Q: What does r2SCAN give for TiTaRu$_2$ (R$\bar{3}$m)?
A: The formation energy is -0.60 eV atom⁻¹.

Q: What does PBEsol give for NaCaVO$_4$ (Cmcm)?
A: The formation energy is -2.66 eV atom⁻¹.